Calculated properties

Fe₂WO₆ [Cmc2₁] by r2SCAN+U => total spin moment 0.00 μB/formula unit
Co₃Ni [Pmmn] by DFT (r2SCAN) => total spin moment 5.99 μB/formula unit
LaCo₃O₆ [C2/m] by r2SCAN+U => total spin moment 0.00 μB/formula unit
WVS₂Se₂ [P6̄m2] by r2SCAN+rVV10 => total spin moment 1.00 μB/formula unit